First-principles data

1. SrSi6 (space group Cmcm): r²SCAN constant-volume heat capacity at 50 K 29.4 J/(mol K), constant-volume heat capacity at 100 K 74.9 J/(mol K), constant-volume heat capacity at 200 K 130.2 J/(mol K), constant-volume heat capacity at 298 K 151.2 J/(mol K), constant-volume heat capacity at 600 K 168.0 J/(mol K), constant-volume heat capacity at 1000 K 172.2 J/(mol K)
2. Ag2HgSnTe3S (space group Cm): r2SCAN+rVV10 constant-volume heat capacity at 50 K 105.6 J/(mol K), constant-volume heat capacity at 100 K 156.8 J/(mol K), constant-volume heat capacity at 200 K 185.6 J/(mol K), constant-volume heat capacity at 298 K 192.8 J/(mol K), constant-volume heat capacity at 600 K 197.6 J/(mol K), constant-volume heat capacity at 1000 K 199.2 J/(mol K)
3. SrMg2P2 (space group P-3m1): r²SCAN constant-volume heat capacity at 50 K 21.0 J/(mol K), constant-volume heat capacity at 100 K 60.5 J/(mol K), constant-volume heat capacity at 200 K 100.0 J/(mol K), constant-volume heat capacity at 298 K 112.5 J/(mol K), constant-volume heat capacity at 600 K 121.5 J/(mol K), constant-volume heat capacity at 1000 K 123.5 J/(mol K)
4. yellow-phase RbPbI3: r2SCAN+rVV10 constant-volume heat capacity at 50 K 95.0 J/(mol K), constant-volume heat capacity at 100 K 115.5 J/(mol K), constant-volume heat capacity at 200 K 122.5 J/(mol K), constant-volume heat capacity at 298 K 123.5 J/(mol K), constant-volume heat capacity at 600 K 124.5 J/(mol K), constant-volume heat capacity at 1000 K 124.5 J/(mol K)
5. DyOF (space group R-3m): r²SCAN constant-volume heat capacity at 50 K 10.5 J/(mol K), constant-volume heat capacity at 100 K 28.5 J/(mol K), constant-volume heat capacity at 200 K 51.6 J/(mol K), constant-volume heat capacity at 298 K 62.1 J/(mol K), constant-volume heat capacity at 600 K 71.1 J/(mol K), constant-volume heat capacity at 1000 K 73.5 J/(mol K)
6. Ba3Se2S (space group C2/c): r2SCAN+rVV10 constant-volume heat capacity at 50 K 73.8 J/(mol K), constant-volume heat capacity at 100 K 120.6 J/(mol K), constant-volume heat capacity at 200 K 141.6 J/(mol K), constant-volume heat capacity at 298 K 145.8 J/(mol K), constant-volume heat capacity at 600 K 148.8 J/(mol K), constant-volume heat capacity at 1000 K 149.4 J/(mol K)
7. PbTaF7 (space group P21/m): r²SCAN constant-volume heat capacity at 50 K 56.7 J/(mol K), constant-volume heat capacity at 100 K 100.8 J/(mol K), constant-volume heat capacity at 200 K 160.2 J/(mol K), constant-volume heat capacity at 298 K 188.1 J/(mol K), constant-volume heat capacity at 600 K 214.2 J/(mol K), constant-volume heat capacity at 1000 K 220.5 J/(mol K)
8. Sr3Co(CN)3 (space group P63/m): r²SCAN constant-volume heat capacity at 50 K 51 J/(mol K), constant-volume heat capacity at 100 K 103 J/(mol K), constant-volume heat capacity at 200 K 156 J/(mol K), constant-volume heat capacity at 298 K 184 J/(mol K), constant-volume heat capacity at 600 K 219 J/(mol K), constant-volume heat capacity at 1000 K 235 J/(mol K)
9. CrMoF6 (space group R-3): r2SCAN+U constant-volume heat capacity at 50 K 24.8 J/(mol K), constant-volume heat capacity at 100 K 72.0 J/(mol K), constant-volume heat capacity at 200 K 132.8 J/(mol K), constant-volume heat capacity at 298 K 161.6 J/(mol K), constant-volume heat capacity at 600 K 188.0 J/(mol K), constant-volume heat capacity at 1000 K 195.2 J/(mol K)
10. CsMnCl3 (space group R-3m): r2SCAN+U+rVV10 constant-volume heat capacity at 50 K 53.5 J/(mol K), constant-volume heat capacity at 100 K 91.5 J/(mol K), constant-volume heat capacity at 200 K 114.0 J/(mol K), constant-volume heat capacity at 298 K 119.5 J/(mol K), constant-volume heat capacity at 600 K 123.5 J/(mol K), constant-volume heat capacity at 1000 K 124.0 J/(mol K)
11. Mn2GaCr3Se8 (space group R-3m): r²SCAN constant-volume heat capacity at 50 K 94 J/(mol K), constant-volume heat capacity at 100 K 218 J/(mol K), constant-volume heat capacity at 200 K 305 J/(mol K), constant-volume heat capacity at 298 K 328 J/(mol K), constant-volume heat capacity at 600 K 344 J/(mol K), constant-volume heat capacity at 1000 K 347 J/(mol K)
12. Y2RhSi2 (space group C2/m): r²SCAN constant-volume heat capacity at 50 K 26.5 J/(mol K), constant-volume heat capacity at 100 K 69.0 J/(mol K), constant-volume heat capacity at 200 K 104.0 J/(mol K), constant-volume heat capacity at 298 K 114.5 J/(mol K), constant-volume heat capacity at 600 K 122.0 J/(mol K), constant-volume heat capacity at 1000 K 123.5 J/(mol K)
13. alpha-FeP4 (space group P21/c): r²SCAN constant-volume heat capacity at 50 K 5.0 J/(mol K), constant-volume heat capacity at 100 K 30.5 J/(mol K), constant-volume heat capacity at 200 K 77.5 J/(mol K), constant-volume heat capacity at 298 K 99.0 J/(mol K), constant-volume heat capacity at 600 K 117.5 J/(mol K), constant-volume heat capacity at 1000 K 122.0 J/(mol K)
14. CoNi4 (space group R-3m): r²SCAN constant-volume heat capacity at 50 K 17.0 J/(mol K), constant-volume heat capacity at 100 K 63.5 J/(mol K), constant-volume heat capacity at 200 K 103.5 J/(mol K), constant-volume heat capacity at 298 K 114.5 J/(mol K), constant-volume heat capacity at 600 K 122.0 J/(mol K), constant-volume heat capacity at 1000 K 123.5 J/(mol K)
15. Sn4SeS5 (space group C2/m): r2SCAN+rVV10 constant-volume heat capacity at 50 K 86 J/(mol K), constant-volume heat capacity at 100 K 166 J/(mol K), constant-volume heat capacity at 200 K 221 J/(mol K), constant-volume heat capacity at 298 K 236 J/(mol K), constant-volume heat capacity at 600 K 246 J/(mol K), constant-volume heat capacity at 1000 K 248 J/(mol K)
16. AgCuF6 (space group R-3): r²SCAN constant-volume heat capacity at 50 K 28.8 J/(mol K), constant-volume heat capacity at 100 K 80.0 J/(mol K), constant-volume heat capacity at 200 K 141.6 J/(mol K), constant-volume heat capacity at 298 K 168.0 J/(mol K), constant-volume heat capacity at 600 K 190.4 J/(mol K), constant-volume heat capacity at 1000 K 196.0 J/(mol K)
17. FeV2O4 (space group I41/a): r2SCAN+U constant-volume heat capacity at 50 K 14.0 J/(mol K), constant-volume heat capacity at 100 K 45.5 J/(mol K), constant-volume heat capacity at 200 K 102.9 J/(mol K), constant-volume heat capacity at 298 K 133.0 J/(mol K), constant-volume heat capacity at 600 K 162.4 J/(mol K), constant-volume heat capacity at 1000 K 170.1 J/(mol K)
18. BaSrHfZrO6 (space group P21): r²SCAN constant-volume heat capacity at 50 K 47 J/(mol K), constant-volume heat capacity at 100 K 108 J/(mol K), constant-volume heat capacity at 200 K 176 J/(mol K), constant-volume heat capacity at 298 K 207 J/(mol K), constant-volume heat capacity at 600 K 236 J/(mol K), constant-volume heat capacity at 1000 K 244 J/(mol K)
19. BaGd2PtO5 (space group P4/mbm): r²SCAN constant-volume heat capacity at 50 K 49.5 J/(mol K), constant-volume heat capacity at 100 K 107.1 J/(mol K), constant-volume heat capacity at 200 K 163.8 J/(mol K), constant-volume heat capacity at 298 K 189.0 J/(mol K), constant-volume heat capacity at 600 K 213.3 J/(mol K), constant-volume heat capacity at 1000 K 220.5 J/(mol K)
20. C5H12ClNO2 (space group P21): r2SCAN+rVV10 constant-volume heat capacity at 50 K 48 J/(mol K), constant-volume heat capacity at 100 K 90 J/(mol K), constant-volume heat capacity at 200 K 143 J/(mol K), constant-volume heat capacity at 298 K 187 J/(mol K), constant-volume heat capacity at 600 K 300 J/(mol K), constant-volume heat capacity at 1000 K 388 J/(mol K)
21. NdZnPO (space group R-3m): r²SCAN constant-volume heat capacity at 50 K 21.2 J/(mol K), constant-volume heat capacity at 100 K 48.4 J/(mol K), constant-volume heat capacity at 200 K 77.6 J/(mol K), constant-volume heat capacity at 298 K 88.0 J/(mol K), constant-volume heat capacity at 600 K 96.4 J/(mol K), constant-volume heat capacity at 1000 K 98.4 J/(mol K)
22. Y3C (space group Immm): r2SCAN+rVV10 constant-volume heat capacity at 50 K 29.2 J/(mol K), constant-volume heat capacity at 100 K 60.0 J/(mol K), constant-volume heat capacity at 200 K 84.0 J/(mol K), constant-volume heat capacity at 298 K 91.6 J/(mol K), constant-volume heat capacity at 600 K 97.6 J/(mol K), constant-volume heat capacity at 1000 K 98.8 J/(mol K)
23. Hf2NbC3 (space group P-3m1): r²SCAN constant-volume heat capacity at 50 K 17.4 J/(mol K), constant-volume heat capacity at 100 K 48.6 J/(mol K), constant-volume heat capacity at 200 K 87.6 J/(mol K), constant-volume heat capacity at 298 K 112.2 J/(mol K), constant-volume heat capacity at 600 K 138.0 J/(mol K), constant-volume heat capacity at 1000 K 145.2 J/(mol K)
24. KHoMo2O8 (space group Pbcn): r²SCAN constant-volume heat capacity at 50 K 53 J/(mol K), constant-volume heat capacity at 100 K 116 J/(mol K), constant-volume heat capacity at 200 K 188 J/(mol K), constant-volume heat capacity at 298 K 227 J/(mol K), constant-volume heat capacity at 600 K 274 J/(mol K), constant-volume heat capacity at 1000 K 289 J/(mol K)
25. Sr2GaTaO6 (space group C2/m): r²SCAN constant-volume heat capacity at 50 K 37 J/(mol K), constant-volume heat capacity at 100 K 96 J/(mol K), constant-volume heat capacity at 200 K 166 J/(mol K), constant-volume heat capacity at 298 K 199 J/(mol K), constant-volume heat capacity at 600 K 234 J/(mol K), constant-volume heat capacity at 1000 K 243 J/(mol K)
26. Mn3SbTe3 (space group P63/m): r2SCAN+rVV10 constant-volume heat capacity at 50 K 80.5 J/(mol K), constant-volume heat capacity at 100 K 135.1 J/(mol K), constant-volume heat capacity at 200 K 162.4 J/(mol K), constant-volume heat capacity at 298 K 168.7 J/(mol K), constant-volume heat capacity at 600 K 172.9 J/(mol K), constant-volume heat capacity at 1000 K 174.3 J/(mol K)
27. KHo(CO3)2 (space group C2/c): r²SCAN constant-volume heat capacity at 50 K 40 J/(mol K), constant-volume heat capacity at 100 K 91 J/(mol K), constant-volume heat capacity at 200 K 136 J/(mol K), constant-volume heat capacity at 298 K 161 J/(mol K), constant-volume heat capacity at 600 K 207 J/(mol K), constant-volume heat capacity at 1000 K 230 J/(mol K)
28. Mg5Te4S (space group P3m1): r2SCAN+rVV10 constant-volume heat capacity at 50 K 84 J/(mol K), constant-volume heat capacity at 100 K 152 J/(mol K), constant-volume heat capacity at 200 K 214 J/(mol K), constant-volume heat capacity at 298 K 232 J/(mol K), constant-volume heat capacity at 600 K 245 J/(mol K), constant-volume heat capacity at 1000 K 248 J/(mol K)
29. RbAgThSe3 (space group Cmcm): r2SCAN+rVV10 constant-volume heat capacity at 50 K 73.8 J/(mol K), constant-volume heat capacity at 100 K 119.4 J/(mol K), constant-volume heat capacity at 200 K 141.0 J/(mol K), constant-volume heat capacity at 298 K 145.8 J/(mol K), constant-volume heat capacity at 600 K 148.8 J/(mol K), constant-volume heat capacity at 1000 K 149.4 J/(mol K)
30. NdSbO4 (space group P21/c): r²SCAN constant-volume heat capacity at 50 K 18.0 J/(mol K), constant-volume heat capacity at 100 K 47.4 J/(mol K), constant-volume heat capacity at 200 K 90.6 J/(mol K), constant-volume heat capacity at 298 K 114.6 J/(mol K), constant-volume heat capacity at 600 K 138.6 J/(mol K), constant-volume heat capacity at 1000 K 145.2 J/(mol K)
31. RbLiZn2O3 (space group P42/mnm): r²SCAN constant-volume heat capacity at 50 K 30.8 J/(mol K), constant-volume heat capacity at 100 K 67.9 J/(mol K), constant-volume heat capacity at 200 K 117.6 J/(mol K), constant-volume heat capacity at 298 K 142.1 J/(mol K), constant-volume heat capacity at 600 K 165.2 J/(mol K), constant-volume heat capacity at 1000 K 170.8 J/(mol K)
32. ZnMn2SnO6 (space group R3): r2SCAN+U constant-volume heat capacity at 50 K 24 J/(mol K), constant-volume heat capacity at 100 K 73 J/(mol K), constant-volume heat capacity at 200 K 152 J/(mol K), constant-volume heat capacity at 298 K 193 J/(mol K), constant-volume heat capacity at 600 K 233 J/(mol K), constant-volume heat capacity at 1000 K 243 J/(mol K)